DFT results

- rutile titanium dioxide: DFT (PBE) unit-cell volume 63.95 Å³, number of formula units Z 2
- wurtzite indium nitride: r2SCAN meta-GGA unit-cell volume (Z = 2) 62.56 Å³
- orthorhombic FeSbTe (Pnma, No. 62): PET-OMat-S (machine-learned potential) (remark: not the ground state) unit-cell volume 351.3 Å³, number of atoms in the cell 12
- tetragonal CuGe2Zn3O6 (P4mm, No. 99): rev-vdW-DF2 unit-cell volume (Z = 1) 166.1 Å³, volume per atom 13.84 Å³
- tetragonal samarium oxyiodide (SmOI) (P4/nmm, No. 129): DFT (PBE) unit-cell volume 169.0 Å³, number of atoms in the cell 6
- monoclinic In2Ga3AlAs6 (Cm, No. 8): PET-OMat-S (machine-learned potential) unit-cell volume (24 atoms) 615.4 Å³
- tetragonal VMn2Ge (P4/mmm, No. 123): DFT (PBEsol) unit-cell volume 46.30 Å³, number of formula units Z 1
- orthorhombic MoWN2 (Pmm2, No. 25): DFT (PBE) unit-cell volume 41.13 Å³, number of formula units Z 1
- orthorhombic Co2PtPd (Pmmm, No. 47): DFT (PBEsol) unit-cell volume (4 atoms) 51.17 Å³
- HgZnTe2 (P3m1): DFT (PBEsol) unit-cell volume (4 atoms) 124.8 Å³
- tetragonal Mg2AgAlS4 (I-42m, No. 121): r²SCAN+D3(BJ) unit-cell volume 345.9 Å³, number of atoms in the cell 16, volume per atom 21.62 Å³
- orthorhombic copper gallium oxide (CuGaO2) (Cmmm, No. 65): vdW-DF-cx unit-cell volume 202.4 Å³, number of atoms in the cell 16
- trigonal HgPbSnSe3 (P3m1, No. 156): r2SCAN meta-GGA unit-cell volume 160.4 Å³, number of formula units Z 1
- monoclinic BaMnSbSe4 (C2/m, No. 12): r2SCAN meta-GGA unit-cell volume (Z = 4) 894.9 Å³
- tetragonal BST50 (BaSrTi2O6) (P4/mmm, No. 123): DFT (PBE) unit-cell volume (10 atoms) 126.4 Å³
- monoclinic V2MnSn2Si4 (C2, No. 5): PET-OMat-S (machine-learned potential) unit-cell volume 267.6 Å³, number of formula units Z 2
- rhombohedral Ba2AgAs (R-3m, No. 166): r2SCAN meta-GGA unit-cell volume (hexagonal axes, Z = 3) 480.3 Å³
- orthorhombic KB3Se5 (Pna21, No. 33): r2SCAN meta-GGA unit-cell volume (36 atoms) 871.2 Å³
- monoclinic silicon disulfide (SiS2) (P21/c, No. 14): rev-vdW-DF2 unit-cell volume 273.4 Å³, number of atoms in the cell 12
- orthorhombic MoWAu4 (Amm2, No. 38): r2SCAN meta-GGA unit-cell volume 200.8 Å³, number of formula units Z 2, volume per atom 16.73 Å³
- cubic AuCuSi (F-43m, No. 216): DFT-LDA unit-cell volume (12 atoms) 183.1 Å³
- cubic Sr2UNiO6 (Fm-3m, No. 225): PBEsol+U unit-cell volume 534.2 Å³, number of formula units Z 4
- tetragonal Cd2SnSiAs4 (I-42m, No. 121): DFT (PBEsol) unit-cell volume 411.7 Å³, number of formula units Z 2
- cubic Sc4RhIn12 (Im-3m, No. 229): r2SCAN meta-GGA unit-cell volume 767.0 Å³, number of formula units Z 2
- triclinic Li2AlGaS3Se (P1, No. 1): r²SCAN+D3(BJ)-ATM unit-cell volume (8 atoms) 162.8 Å³
- wurtzite aluminum nitride: PBE+D3(BJ) unit-cell volume 41.94 Å³, number of formula units Z 2
- monoclinic InGaAl4N3P3 (Cm, No. 8): DFT (PBEsol) unit-cell volume 377.6 Å³, number of formula units Z 2, volume per atom 15.74 Å³
- orthorhombic Fe2Ni (Cmmm, No. 65): DFT (PBE) unit-cell volume (Z = 4) 137.8 Å³, volume per atom 11.49 Å³
- Li6La2C2SeS (Cm): PET-MAD-S 1.6+D3(BJ) (machine-learned potential) unit-cell volume (24 atoms) 358.2 Å³, volume per atom 14.92 Å³
- Ti2Mn3Fe (R-3m): r2SCAN meta-GGA unit-cell volume (hexagonal axes) 238.5 Å³, number of atoms in the cell 18, volume per atom 13.25 Å³
- Y5Ti3N8 (R-3m): PET-OMat-S (machine-learned potential) unit-cell volume (hexagonal axes) 602.0 Å³, number of atoms in the cell 48, volume per atom 12.54 Å³
- rhombohedral Rh5Cu2Ga3 (R-3m, No. 166): r2SCAN meta-GGA unit-cell volume (hexagonal axes) 394.5 Å³, number of atoms in the cell 30